formula	symmetry	functional	remark	result
Pt4TiHf2Sb4	#121	r2SCAN+SOC	The undoped crystal's own electrons and holes change the coefficient by 10 μV/K or more up to 10¹⁸ per cm³ at 900 K, and the second set's often at heavier doping and lower temperature too. Those values hang on the gap, and on giving electrons and holes the same relaxation time. HSE06 gives these bands a gap of 1.19 eV	undoped conductivity over relaxation time (600 K) 0.00076 ×10¹⁸ per Ω m s; undoped conductivity over relaxation time (900 K) 0.030 ×10¹⁸ per Ω m s
ScAsS3	#62	r2SCAN+SOC	The undoped crystal's own electrons and holes change the coefficient by 10 μV/K or more up to 10¹⁸ per cm³ at 900 K, and the second set's often at heavier doping and lower temperature too. Those values hang on the gap, and on giving electrons and holes the same relaxation time. r2SCAN usually makes a gap too narrow. HSE06 gives these bands a gap of 1.58 eV	undoped conductivity over relaxation time (600 K) 0.00057 ×10¹⁸ per Ω m s; undoped conductivity over relaxation time (900 K) 0.028 ×10¹⁸ per Ω m s
InBiTe3	#11	r2SCAN+SOC	The undoped crystal's own electrons and holes change the coefficient by 10 μV/K or more up to 10¹⁹ per cm³ at 300 K, up to 10²⁰ at 600 K and up to 10²⁰ at 900 K, and the second set's often at heavier doping and lower temperature too. Those values, of which some even have their sign reversed, hang on the gap, and on giving electrons and holes the same relaxation time. r2SCAN usually makes a gap too narrow. HSE06 gives these bands a gap of 0.24 eV	undoped conductivity over relaxation time (third, 300 K) 0.029 ×10¹⁸ per Ω m s; undoped conductivity over relaxation time (third, 600 K) 0.18 ×10¹⁸ per Ω m s; undoped conductivity over relaxation time (third, 900 K) 0.31 ×10¹⁸ per Ω m s
Cu2CdSiTe2S2	C2	HSE06+SOC	-	undoped conductivity over relaxation time (900 K) 0.00026 ×10¹⁸ per Ω m s
Ru3Zr2Sb2	#160	HSE06+SOC	-	undoped conductivity over relaxation time (a, 900 K) 0.026 ×10¹⁸ per Ω m s; undoped conductivity over relaxation time (c, 900 K) 0.022 ×10¹⁸ per Ω m s
ZrNiH3	Cmcm	r2SCAN+SOC	The undoped crystal's own electrons and holes change the coefficient by 10 μV/K or more up to 10²¹ per cm³ at 300 K, up to 10²¹ at 600 K and up to 10²¹ at 900 K, and the second set's often at heavier doping and lower temperature too. Those values hang on the overlap, and on giving electrons and holes the same relaxation time. r2SCAN can close a real gap	undoped conductivity over relaxation time (c, 300 K) 330 ×10¹⁸ per Ω m s; undoped conductivity over relaxation time (c, 600 K) 330 ×10¹⁸ per Ω m s; undoped conductivity over relaxation time (c, 900 K) 330 ×10¹⁸ per Ω m s
SrSe2	#140	r2SCAN+SOC	The undoped crystal's own electrons and holes change the coefficient by 10 μV/K or more up to 10¹⁸ per cm³ at 900 K, and the second set's often at heavier doping and lower temperature too. Those values hang on the gap, and on giving electrons and holes the same relaxation time. r2SCAN usually makes a gap too narrow. HSE06 gives these bands a gap of 1.47 eV	undoped conductivity over relaxation time (600 K) 0.00092 ×10¹⁸ per Ω m s; undoped conductivity over relaxation time (900 K) 0.038 ×10¹⁸ per Ω m s
Pt4Zr3Sb4	#121	r2SCAN+SOC	The undoped crystal's own electrons and holes change the coefficient by 10 μV/K or more up to 10¹⁸ per cm³ at 900 K, and the second set's often at heavier doping and lower temperature too. Those values hang on the gap, and on giving electrons and holes the same relaxation time. HSE06 gives these bands a gap of 1.31 eV	undoped conductivity over relaxation time (a, 600 K) 0.00014 ×10¹⁸ per Ω m s; undoped conductivity over relaxation time (a, 900 K) 0.011 ×10¹⁸ per Ω m s; undoped conductivity over relaxation time (c, 600 K) 0.00014 ×10¹⁸ per Ω m s; undoped conductivity over relaxation time (c, 900 K) 0.010 ×10¹⁸ per Ω m s
Hg2Ag2BaO4	#125	r2SCAN+SOC	-	undoped conductivity over relaxation time (a, 900 K) 0.0011 ×10¹⁸ per Ω m s; undoped conductivity over relaxation time (c, 900 K) 0.0013 ×10¹⁸ per Ω m s
Bi2MgBa2	#36	HSE06+SOC	-	undoped conductivity over relaxation time (300 K) 8.4e-05 ×10¹⁸ per Ω m s; undoped conductivity over relaxation time (600 K) 0.024 ×10¹⁸ per Ω m s; undoped conductivity over relaxation time (900 K) 0.22 ×10¹⁸ per Ω m s
hexagonal CdSe	-	HSE06+SOC	-	undoped conductivity over relaxation time (900 K) 0.00060 ×10¹⁸ per Ω m s
Ag3PTe4	#31	HSE06+SOC	-	undoped conductivity over relaxation time (c, 300 K) 2e-05 ×10¹⁸ per Ω m s; undoped conductivity over relaxation time (c, 600 K) 0.0099 ×10¹⁸ per Ω m s; undoped conductivity over relaxation time (c, 900 K) 0.11 ×10¹⁸ per Ω m s
Bi4Au3La3	#220	r2SCAN+SOC	The undoped crystal's own electrons and holes change the coefficient by 10 μV/K or more up to 10¹⁸ per cm³ at 300 K, up to 10²⁰ at 600 K and up to 10²⁰ at 900 K, and the second set's often at heavier doping and lower temperature too. Those values, of which some even have their sign reversed, hang on the gap, and on giving electrons and holes the same relaxation time. r2SCAN usually makes a gap too narrow. HSE06 gives these bands a gap of 0.49 eV	undoped conductivity over relaxation time (300 K) 0.0055 ×10¹⁸ per Ω m s; undoped conductivity over relaxation time (600 K) 0.47 ×10¹⁸ per Ω m s; undoped conductivity over relaxation time (900 K) 2.3 ×10¹⁸ per Ω m s
C5H4Cl2Cu3N3	#11	r2SCAN+SOC	The undoped crystal's own electrons and holes change the coefficient by 10 μV/K or more up to 10¹⁸ per cm³ at 600 K and up to 10²⁰ at 900 K, and the second set's often at heavier doping and lower temperature too. Those values, of which some even have their sign reversed, hang on the gap, and on giving electrons and holes the same relaxation time. r2SCAN usually makes a gap too narrow. HSE06 gives these bands a gap of 2.11 eV; The holes are so heavy that they may hop rather than move in bands, which the calculation assumes	undoped conductivity over relaxation time (best conducting, 600 K) 0.0030 ×10¹⁸ per Ω m s; undoped conductivity over relaxation time (best conducting, 900 K) 0.074 ×10¹⁸ per Ω m s; undoped conductivity over relaxation time (second, 600 K) 0.0016 ×10¹⁸ per Ω m s; undoped conductivity over relaxation time (second, 900 K) 0.035 ×10¹⁸ per Ω m s
Rb2P3	#69	r2SCAN+SOC	The undoped crystal's own electrons and holes change the coefficient by 10 μV/K or more up to 10¹⁸ per cm³ at 900 K, and the second set's often at heavier doping and lower temperature too. Those values hang on the gap, and on giving electrons and holes the same relaxation time. r2SCAN usually makes a gap too narrow. HSE06 gives these bands a gap of 1.35 eV	undoped conductivity over relaxation time (600 K) 0.00033 ×10¹⁸ per Ω m s; undoped conductivity over relaxation time (900 K) 0.013 ×10¹⁸ per Ω m s
WS2	#187	r2SCAN+SOC	The undoped crystal's own electrons and holes change the coefficient by 10 μV/K or more up to 10¹⁸ per cm³ at 900 K, and the second set's often at heavier doping and lower temperature too. Those values hang on the gap, and on giving electrons and holes the same relaxation time. r2SCAN usually makes a gap too narrow. HSE06 gives these bands a gap of 1.59 eV	undoped conductivity over relaxation time (600 K) 7.7e-05 ×10¹⁸ per Ω m s; undoped conductivity over relaxation time (900 K) 0.0065 ×10¹⁸ per Ω m s